Computed values

FeS in P-6m2, #187 by DFT (r2SCAN) (remark: not the ground state; doubtful) -> conventional cell volume 30.44 Å³, number of atoms in the cell 2, volume per atom 15.22 Å³
Zn2GeO4 in P4122 by DFT (r2SCAN) -> volume of the conventional unit cell 290.9 Å³, number of formula units Z 4
TiRh4Al3 in P4/mmm, #123 by DFT (r2SCAN) -> unit-cell volume (Z = 1) 108.9 Å³
AuRhSe2 in P63/mmc by DFT (PBEsol) -> volume of the conventional unit cell (Z = 2) 173.4 Å³, volume per atom 21.67 Å³